Simulation summary

Formula & Space group & Functional & Result & lab value \\
\hline
gadolinium scandium chloride (GdScCl6) & C2 & r2SCAN+rVV10 shifted to the HSE06 gap & index of refraction at 589 nm for light polarized perpendicular to the ab-plane 1.79; n (E ∥ a, λ = 589 nm) 1.83; real part of the refractive index for E ∥ b at 589 nm 1.83 & - \\
C19H15N3O3 & P-1 & r2SCAN+rVV10 shifted to the HSE06 gap & refractive index at 589 nm in a direction 30° from the a axis 1.75; refractive index for 589 nm light polarised at an angle of 45° to the b-axis 1.83; refractive index at 589 nm for light polarized in a second direction, also 45° from b 2.09 & - \\
aluminum sulfide (AlS) & Imm2 & r2SCAN shifted to the HSE06 gap & n (E ∥ a, λ = 589 nm) 2.40; real part of the refractive index for E ∥ b at 589 nm 2.44; c-axis refractive index at 589 nm 2.44 & - \\
radium aluminum americium oxide (Ra2AlAmO5) & P21 & r2SCAN shifted to the HSE06 gap & refractive index at 589 nm in a direction 54° from the a axis 1.93; real part of the refractive index for E ∥ b at 589 nm 2.40; n at 589 nm along the indicatrix axis 27° from the crystallographic c axis 2.42 & - \\
InHgSeI & P3m1 & r2SCAN+rVV10 shifted to the HSE06 gap & n(E ⊥ c) at 589 nm 2.85; c-axis refractive index at 589 nm 3.26 & - \\
potassium sodium niobium oxide (KNaNb2O6) & Pm & r2SCAN shifted to the HSE06 gap & refractive index at 589 nm in a direction 30° from the a axis 2.14; n at 589 nm along the indicatrix axis 30° from the crystallographic c axis 2.22; real part of the refractive index for E ∥ b at 589 nm 2.24 & Na0.5K0.5NbO3 (alloy, Amm2): refractive index = 2.247 (film, at 670 nm, in the basal plane, 298 K, waveguide refractometry) \\
strontium tungsten oxide (Sr2WO5) & C2/c & r2SCAN shifted to the HSE06 gap & n at 589 nm along the indicatrix axis 3° from the crystallographic c axis 2.05; real part of the refractive index for E ∥ b at 589 nm 2.11; n(589 nm) nearly ⊥ bc 2.12 & - \\
HoN3O9 & P21/c & r2SCAN+rVV10 shifted to the HSE06 gap & real part of the refractive index for E ∥ b at 589 nm 1.67; refractive index at 589 nm in a direction 35° from the a axis 1.69; n at 589 nm along the indicatrix axis 38° from the crystallographic c axis 1.81 & - \\
cobalt aluminum selenide (CoAl2Se4) & R-3m & r2SCAN+rVV10 shifted to the HSE06 gap & n(E ⊥ c) at 589 nm 2.68; c-axis refractive index at 589 nm 2.63 & - \\
strontium indium selenide (Sr5InSe6) & C2/m & r2SCAN+rVV10 shifted to the HSE06 gap & n at 589 nm along the indicatrix axis 44° from the crystallographic c axis 2.71; refractive index at 589 nm in a direction 25° from the a axis 2.78; real part of the refractive index for E ∥ b at 589 nm 2.80 & - \\
Ag2MgPdF6 & C2/m & r2SCAN shifted to the HSE06 gap & real part of the refractive index for E ∥ b at 589 nm 1.78; refractive index at 589 nm in a direction 26° from the a axis 1.79; n at 589 nm along the indicatrix axis 42° from the crystallographic c axis 1.87 & - \\
C16H17N3O4 & P-1 & r2SCAN+rVV10 shifted to the HSE06 gap & n at 589 nm along the indicatrix axis 50° from the crystallographic c axis 1.55; n(589 nm) nearly ⊥ bc 1.95; refractive index for 589 nm light polarised at an angle of 35° to the b-axis 2.80 & - \\
cesium potassium manganese bromide (CsK2MnBr5) & I4/mcm & r2SCAN+U+rVV10 shifted to the HSE06 gap & n(E ⊥ c) at 589 nm 1.75; c-axis refractive index at 589 nm 1.77 & - \\
cesium lead uranium sulfide (Cs2PbUS4) & P2/m & r2SCAN+rVV10 shifted to the HSE06 gap & index of refraction at 589 nm almost perpendicular to the ab-plane 2.23; refractive index at 589 nm in a direction 5° from the a axis 2.41; real part of the refractive index for E ∥ b at 589 nm 2.45 & - \\
UH8C14O6 & C2/m & r2SCAN+rVV10 shifted to the HSE06 gap & refractive index at 589 nm in a direction 47° from the a axis 1.58; n at 589 nm along the indicatrix axis 30° from the crystallographic c axis 1.97; real part of the refractive index for E ∥ b at 589 nm 2.33 & - \\
cesium lead protactinium oxide (Cs3Pb2PaO6) & P-3m1 & r2SCAN shifted to the HSE06 gap & n(E ⊥ c) at 589 nm 2.13; c-axis refractive index at 589 nm 2.07 & - \\
potassium thallium indium telluride (KTlIn2Te4) & I422 & r2SCAN+rVV10 shifted to the HSE06 gap & n(E ⊥ c) at 589 nm 3.59; c-axis refractive index at 589 nm 3.76 & - \\
sodium bismuth telluride (Na8Bi2Te) & Immm & r2SCAN+rVV10 shifted to the HSE06 gap & n (E ∥ a, λ = 589 nm) 3.43; real part of the refractive index for E ∥ b at 589 nm 3.77; c-axis refractive index at 589 nm 3.47 & - \\
SnSrSi3O9 & P-6c2 & r2SCAN shifted to the HSE06 gap & n(E ⊥ c) at 589 nm 1.64; c-axis refractive index at 589 nm 1.62 & - \\
Li4UO5 & I4/m & r2SCAN shifted to the HSE06 gap & n(E ⊥ c) at 589 nm 2.03; c-axis refractive index at 589 nm 1.94 & - \\
OsTe2Cl12 & P-1 & r2SCAN+rVV10 shifted to the HSE06 gap & index of refraction at 589 nm for light polarized perpendicular to the ab-plane 2.20; refractive index for 589 nm light polarised at an angle of 9° to the b-axis 2.32; refractive index at 589 nm in a direction 35° from the a axis 2.46 & - \\
lithium calcium aluminum nitride (LiCaAlN2) & P21/c & r2SCAN shifted to the HSE06 gap & c-axis refractive index at 589 nm 2.16; real part of the refractive index for E ∥ b at 589 nm 2.17; n (E ∥ a, λ = 589 nm) 2.23 & - \\
Cd2OS & Cm & r2SCAN shifted to the HSE06 gap & real part of the refractive index for E ∥ b at 589 nm 2.31; refractive index at 589 nm in a direction 37° from the a axis 2.47; n at 589 nm along the indicatrix axis 25° from the crystallographic c axis 2.48 & - \\
cesium manganese arsenide (CsMnAs) & P4/nmm & r2SCAN+rVV10 shifted to the HSE06 gap & n(E ⊥ c) at 589 nm 3.39; c-axis refractive index at 589 nm 3.03 & - \\